Compound	Method	Remark	Vibrational entropy at 300 K [k_B per atom]	Zero-point energy [meV/atom]
silicon-nitrogen-hydrogen glass (38 at.% Si, 27 at.% N and 35 at.% H, 2.098 g/cc)	r2SCAN+rVV10	a learned potential made the glass	1.27	143
O-Al-Si glass (25 at.% Al and 12.5 at.% Si, balance O)	r2SCAN+rVV10	a learned potential made the glass	1.59	96.1
non-crystalline Fe0.5Co0.31B0.1W0.09	r2SCAN	a learned potential made the glass; some cells are partly ordered	3.36	42.1
silicon magnesium boron oxynitride glass (Si0.59Mg0.27B0.14O0.601N0.706)	r2SCAN+rVV10	a learned potential made the glass	1.48	105
Ta0.43Zr0.43Y0.14O2.15 glass	r2SCAN+rVV10	a learned potential made the glass	2.38	69.2
amorphous Fe52Ni24B12Co12	r2SCAN	a learned potential made the glass; some cells are partly ordered	3.26	43.4
amorphous Ge8S83Se9	r2SCAN+rVV10	a learned potential made the glass	4.01	41.4
Fe0.29Co0.28B0.26P0.17 glass	r2SCAN	a learned potential made the glass	2.65	56.9
amorphous Ge27Se50Te23	r2SCAN+rVV10	a learned potential made the glass	5.10	25.9
La0.6Zr0.4O1.7 glass	r2SCAN+rVV10	a learned potential made the glass	2.80	56.4
Si3N glass (2.549 g/cc)	r2SCAN+rVV10	a learned potential made the glass	1.94	79.9
non-crystalline Cu0.46Zr0.46Al0.08	r2SCAN	a learned potential made the glass	4.32	28.7
Si0.78Mg0.22O1.78 glass	r2SCAN+rVV10	a learned potential made the glass	1.76	99.3
TiZrOx glass (Ti:Zr = 84:16)	r2SCAN+rVV10	a learned potential made the glass	2.06	73.9
amorphous Si80Sr12Ca8 oxide	r2SCAN+rVV10	a learned potential made the glass	1.90	96.7
Te0.69As0.2Sb0.11 glass	r2SCAN+rVV10	a learned potential made the glass	5.93	18.3